We ran a thermal average over PBEsol's bands (fitted to HSE06's) on AlVO4 (Imma) (carriers: holes) and found that its hole conductivity effective mass (HSE06 bands) is 1.587 m_0.
We ran a thermal average over PBEsol's bands (fitted to HSE06's, with spin-orbit coupling) on cubic aluminum arsenide and found that its hole conductivity effective mass (HSE06 bands) is 0.577 m_0.